Computed values

Compound & Space group & Method & Result \\
\hline
Y$_4$GeBiSe$_2$ & Imma, #74 & DFT-r2SCAN & conventional cell volume 846.3 Å³; number of formula units Z 4 \\
VMn$_2$Fe & Fm$\bar{3}$m, #225 & OFR2 & unit cell volume (16 atoms) 180.6 Å³; volume per atom 11.29 Å³ \\
MgCuAs & P4/nmm, #129 & PET-MAD-S 1.6 (machine-learned potential) & cell volume V (Z = 2) 97.95 Å³; volume per atom 16.32 Å³ \\
Fe & Fm$\bar{3}$m, #225 & DFT-PBEsol & volume of the conventional unit cell (4 atoms) 39.53 Å³ \\